First-principles data

Q: What does PET-MAD corrected by r2SCAN give for eta-MgZn2?
A: The volumetric enthalpy of fusion (based on cold-crystal density) is 1.56 kJ/cm³.